| crystal | space group | method | unit-cell volume [Å³] | number of atoms in the cell | volume per atom [Å³] |
|---|---|---|---|---|---|
| AgBi₈Ga₁₆S₃₁ | P1, no. 1 | r2SCAN meta-GGA | 1393 | 56 | 24.87 |